Calculated properties

Crystal	Space group	Method	Result
AuCd	P-6m2, hexagonal	DFT-PBEsol	unit cell volume (2 atoms) 36.65 Å³
NaGeCl3	R3c, rhombohedral	rev-vdW-DF2	unit cell volume (hexagonal axes, 30 atoms) 775.5 Å³